r²SCAN gives Zr4Rh7Si6 in Im-3m an imaginary part of the interband dielectric function at 0.5 eV of 0.61, an imaginary part of the interband dielectric function at 0.75 eV of 4.2, an imaginary part of the interband dielectric function at 1 eV of 23, an imaginary part of the interband dielectric function at 1.25 eV of 23, an imaginary part of the interband dielectric function at 1.5 eV of 25 and an imaginary part of the interband dielectric function at 2 eV of 22.
r²SCAN gives tetragonal yttrium platinum sulfide (Y₅PtS₄) in I4/mmm a bulk modulus K of 89 GPa.
HSE06 gives Mg_Pt in CaF2-type PtAl₂ (1 in 8) (remark: doubtful: it includes the strain energy of another functional's geometry) a substitution energy E_sub of 4.2 eV.
r2SCAN+rVV10 predicts that Y4PtAuSe2 in P2/m has a 46 component of the elastic stiffness tensor in Voigt notation of 19.4 GPa.
r²SCAN predicts that a (101)-oriented surface of tetragonal europium palladium silicide (EuPd₂Si₂) in I4/mmm (outermost layer half a plane of Eu, subsurface Pd) has an atom-projected moment m of the Eu atoms closest to the surface of 6.88 Bohr magnetons.
r2SCAN shifted to the HSE06 gap gives orthorhombic Cd1 Cl1 S2 Sb1 in Pnma a zero-frequency electronic refractive index of 2.70, an electronic dielectric constant of 7.28, a real part of the complex refractive index at 589 nm of 2.97, an optical birefringence (λ → ∞) of 0.309, a birefringence Δn at 589 nm of 0.445 and a direct absorption onset at α = 1 μm⁻¹ of 2.92 eV.
PET-OMat-S (machine-learned potential) predicts that Ni_Fe in rhombohedral Sc₂Fe₃Ir intermetallic in R3̄m (1 in 12) has a substitution energy E_sub of -0.2 eV.
PBEsol predicts that tetragonal nickel gallium phosphide (Ni₅GaP) in P4/mmm has a formation energy of -0.5 eV atom⁻¹.
r2SCAN+rVV10 predicts that monoclinic Cs4 P2 S9 in C2/c has an average net Bader charge per Cs atom of 0.82 e, an average net Bader charge per P atom of 1.67 e and an average net Bader charge per S atom of -0.74 e.
r2SCAN+rVV10 predicts that triclinic C₁₆H₁₃NO in P1̄ has an electric field gradient Vzz at O of -12.8 ×10²¹ V/m², an asymmetry parameter of the electric field gradient at O of 0.53, a magnitude of the O quadrupole coupling constant of 7.92 MHz, a highest-frequency O NQR line of 2.26 MHz, an electric field gradient Vzz at N of -6.25 ×10²¹ V/m² and an asymmetry parameter of the electric field gradient at N of 0.31.
r²SCAN gives the 99Ru Mössbauer parameters of tetragonal Ru₂CuZn intermetallic in P4mm a site-averaged isomer shift δIS (rel. to Ru metal) of -0.08 mm/s.
r2SCAN+rVV10 and r2SCAN predicts that monoclinic cadmium zinc telluride (CdZn₂Te₃) in Cc has a 11 component of the elastic stiffness tensor in Voigt notation of 81.1 GPa, a 12 component of the elastic stiffness tensor in Voigt notation of 35.8 GPa, a 13 component of the elastic stiffness tensor in Voigt notation of 29.8 GPa, a 22 component of the elastic stiffness tensor in Voigt notation of 81.8 GPa, a 23 component of the elastic stiffness tensor in Voigt notation of 30.2 GPa and a 33 component of the elastic stiffness tensor in Voigt notation of 85.3 GPa.
r²SCAN gives orthorhombic F1 H4 K1 O4 in Pbca a VB1–VB2 splitting of 0.00 eV.
r²SCAN predicts that SiGe(110) with a Mo₃Ge overlayer has an interface energy E_int of 1.29 J/m2.
r2SCAN+rVV10 shifted to the HSE06 gap gives monoclinic Cl6 Cs2 Ge1 Li2 in C2/m a refractive index for 589 nm light polarised at an angle of 4° to the a-axis of 1.79, a b-axis refractive index at 589 nm of 1.80 and an index of refraction at 589 nm almost perpendicular to the ab-plane of 1.83.
r²SCAN gives orthorhombic Cd4 Se1 Te3 in Pmm2 a phononic thermal conductivity κph parallel to the crystallographic a axis at room temperature from the BTE at the r2SCAN level of 4.31 W/(m K), a r2SCAN lattice thermal conductivity κL in the b direction at room temperature from the phonon Boltzmann equation of 4.07 W/(m K), a c-axis lattice thermal conductivity at room temperature from the Boltzmann transport equation with r2SCAN of 4.25 W/(m K), a thermal-conductivity-weighted median phonon mean free path at room temperature from r2SCAN BTE calculations of 187.2 nm, a Tr(κL)/3 of the isotopically pure material at room temperature (BTE, r2SCAN functional) of 4.25 W/(m K) and a four-phonon contribution to the total scattering rate of heat-carrying phonons at room temperature (BTE, r2SCAN) of 25.7 %.